CsZnPO4 in Pna21 by r2SCAN => refractive index n$_a$ (E ∥ a) 1.605, index of refraction for b-polarized light 1.609, n (E ∥ c) 1.619
Co$_2$LiGe (cobalt lithium germanide) in No. 123 by HSE06 => average DOS within approximately ±0.4 eV of the Fermi level 0.276 states/eV per atom
Ba$_5$Ti$_2$N$_6$ (barium titanium nitride) in No. 2, n-type carriers by r2SCAN+SOC => Seebeck coefficient α for a doping density of 1e+18/cm³ at 600 K -596 μV/K, Seebeck coefficient α for a doping density of 1e+19/cm³ at 600 K -399 μV/K, Seebeck coefficient α for a doping density of 1e+20/cm³ at 600 K -208 μV/K, Seebeck coefficient α for a doping density of 1e+21/cm³ at 600 K -65 μV/K
Ba$_2$GeTe$_2$S$_2$ in No. 11 by HSE06 => electronic dielectric constant 5.76, optical index n 2.40, birefringence 0.169, sub-bandgap reflectance 0.170, electronic contribution to the polarizability 32.6 Å³ per formula unit